## SiSSe in C2/m
rev-vdW-DF2 results
volume: 26.1 Å³/atom

## CuPb2As3 in Cc
r²SCAN results
volume: 27.5 Å³/atom

## ZnCuSb in F-43m
HSE06 results
calculated band-gap energy: 0.00 eV

## LaY2Si6 in P6/mmm, lattice parameters set to Ca2LaSi6 values
PBEsol results
average distance from each atom to its closest neighbor: 2.602 Å
mean distance d_avg of the 12 nearest atoms from the Y site: 3.149 Å

## Sr2MgWO6 in Fm-3m, (110) surface, ending in 2 O over Sr2MgWO2
r²SCAN results
surface energy γ: 1.26 J/m2

## α-Zr, shear strain of +1.5% between the [11-20] and [0001] directions
rev-vdW-DF2 results
DOS within ~0.2 eV of EF: 1.116 states/eV per atom
mean magnitude of the group velocity on the Fermi surface: 2.880 10⁵ m/s
elastic strain energy: 0.345 meV per atom
shear stress component: 0.322 GPa

## GaMn2V in P4/mmm
r²SCAN results
remark: doubtful
net magnetization: 1.00 μB/atom
observed: GaMn2V (L2_1, Fm-3m): saturation moment per atom = 0.415 μB

## CuRhScSi2 in I-4m2
r²SCAN results
per-atom electron population of the occupied Si(3p) states: 3.1
centroid of the occupied Si 3p PDOS (EF = 0): -3.94 eV

## GaCu3Y2Ge4 in P-4m2
r²SCAN results
dNN(Cu–Ge): 2.32 Å
dNN(Ga–Ge): 2.53 Å
dNN(Y–Cu): 3.12 Å

## CuNiPdY3Si3 in P-6
PBEsol results
minimum optical phonon frequency ω_min at the Γ point (imaginary modes negative): 110.0 1/cm

## Ba3Nb2MoO9 in P-3m1, at 300 K
r²SCAN+U results
median phonon MFP for thermal transport: 36 nm
median velocity of the phonons responsible for heat conduction: 3.1 km/s
median lifetime of the phonons responsible for heat conduction: 11 ps

## CsNaBr2 in R-3m, at 3 GPa
r²SCAN results
minimum optical phonon frequency ω_min at the Γ point (imaginary modes negative): 76.05 1/cm
average ε∞: 2.870
long-wavelength index of refraction (isotropic average): 1.694
birefringence (ne − no): 0.042

## Sr3CaMnO6 in R-3c, (01-12) surface, ending in half a plane of SrCa over O
r²SCAN+U results
magnetization integrated within the sphere around each topmost Mn atom: 2.61 μB

## tetragonal MgTa2O6(101)/orthorhombic DyCl3(010) interface
r²SCAN+rVV10 results
work of separation (WoS): 0.26 J/m2
shortest interatomic distance across the interface: 2.55 Å
dipole-induced potential shift at the interface: 0.39 eV

## Sr4La in R-3m
LDA results
volume: 43.8 Å³/atom

## K3OsH7 in Fmm2
r²SCAN results
energy above the convex hull: 8 meV per atom
cohesive energy Ec: 2.81 eV per atom
ρ_calc: 3.48 g/cm³
ΔEf with SOC: -0.347 eV per atom

## HfPbF8 in I-4m2
r²SCAN results
mean Li half-cell voltage on discharge to 1.5 V: 3.87 V
specific capacity Q for Li at potentials ≥ 1.5 V: 199 mAh/g
volumetric change when discharged against lithium to a 1.5 V cut-off: 26 %

## In2Si2O7 in C2/m, indium-site vacancy, at the allowed chemical potentials that minimize its formation energy
r²SCAN with HSE06 band edges results
formation energy (EF = Eg/2): 5.79 eV

## Ni4CoFe2 in Imm2
PBEsol results
formation energy from the elements: -0.02 eV per atom

## Hf6GeSb2 in P-62m
r²SCAN results
imaginary dielectric function ε2 (interband only) at 0.5 eV: 35
imaginary dielectric function ε2 (interband only) at 0.75 eV: 37
imaginary dielectric function ε2 (interband only) at 1 eV: 31
imaginary dielectric function ε2 (interband only) at 1.25 eV: 29
imaginary dielectric function ε2 (interband only) at 1.5 eV: 35
imaginary dielectric function ε2 (interband only) at 2 eV: 30

## GaRh2Hf in Immm
HSE06 results
calculated band-gap energy: 0.00 eV

## AgScSbS4 in Imma
r²SCAN results
mean ε2 over 800–2500 nm (interband only, no Drude term): 1.5

## GaNi4V in C2/m
r²SCAN results
EFG Vzz (V): 2.50 ×10²¹ V/m²
EFG asymmetry parameter η at the V site: 0.36
absolute value of the nuclear quadrupole coupling constant of vanadium: 3.14 MHz
highest nuclear quadrupole resonance frequency of vanadium: 0.663 MHz
EFG Vzz (Ga): -3.33 ×10²¹ V/m²
EFG asymmetry parameter η at the Ga site: 0.34

## La2YPt2 in P4/mbm
r²SCAN results
ε1 at 633 nm: -6.7
Im(ε) at 633 nm: 14

## CuTlK2Cl4 in Cmcm
r²SCAN+rVV10 results
calculated direct band gap: 2.56 eV
calculated band-gap energy (incl. SOC): 2.26 eV

## Cu3Ag4 in I4/mmm, (001) surface
the study of adsorption in HSE06 (starting from r²SCAN's structures) results
E_ads of COOH (HSE06): 0.20 eV
HSE06 adsorption energy difference (COOH minus HCOO): 0.914 eV
E_ads of HCOO (HSE06): -0.71 eV

## CoTlCsBr4 in P21/m
r²SCAN+U+rVV10 results
hole effective mass at 2 degrees from the direction perpendicular to the bc plane: 0.85 m_0
hole effective mass mh* at 2° from [001]: 1.2 m_0
hole effective mass along b: 3.2 m_0

## ZrCu2Hg in Fm-3m
PET-MAD-S 1.6 (machine-learned potential) results
volume: 16.0 Å³/atom

## Pr2H2I3Br in P3m1
r²SCAN+rVV10 results
formation energy from the elements: -1.52 eV per atom

## Pna21 ZnCl2(010) on I-43m Ca4Al6O13(100)
r²SCAN+rVV10 with HSE06 band edges results
valence band offset of ZnCl2 with respect to Ca4Al6O13: -1.17 eV
conduction band offset of ZnCl2 with respect to Ca4Al6O13: -1.20 eV

## InBi3S6 in Cmc21
r²SCAN and r²SCAN+rVV10 results
remark: signs depend on the cell's orientation
purely electronic Pockels coefficient r42: -0.51 pm/V
purely electronic Pockels coefficient r51: -0.65 pm/V
purely electronic Pockels coefficient r33: 1.60 pm/V
purely electronic Pockels coefficient r13: -0.65 pm/V
purely electronic Pockels coefficient r23: -0.53 pm/V

## AlB2-type ScB2
vdW-DF2 results
(ρλ)_c: 12.09 10⁻¹⁶ Ω m²